Computed values

the study of a defect in HSE06 (with r2SCAN's lattice and size correction) predicts that Cu on Ga's site in Zn2GaPN4 in I-4 has a donor ionisation energy E_C − E_D calculated with HSE06 of 3.52 eV, a defect acceptor ionization energy E_A − E_V calculated with HSE06 of 1.04 eV and a distance of the deepest charge transition level from the closer band edge, calculated with HSE06 of 1.13 eV.
r2SCAN+U gives Ca3CuNi2(PO4)4 in C2/c an energy separation to the next valence band of the same spin of 0.00 eV.